First-principles data

* ScHf2Zn [I4/mmm]: r2SCAN meta-GGA bare Drude plasma energy 2.64 eV, smallest principal value of unscreened ħω_p 1.64 eV, ħω of the lowest plasmon 15.17 eV, solar absorptance of an opaque sample 42 %, T_vis of a 10 nm film 27 %, hyperbolic window width 0.00 eV
* WZ InP, substitutional S impurity at the P site: r2SCAN+rVV10 with HSE06 band edges (+1/0) charge transition level above the VBM 1.47 eV, (+1/0) charge transition level below the CBM 0.01 eV [experiment: InP (F-43m): defect level below the conduction band 7 meV, or 0.007 eV (for S, donor)]
* NaVO(AsO₄) [P2₁/c, monoclinic]: r2SCAN+U elastic stiffness constant C46 14.6 GPa
* ScHfNi [Pnma]: r2SCAN meta-GGA λ_dip (reflectance) 450 nm, minimum reflectance of the dip 43 %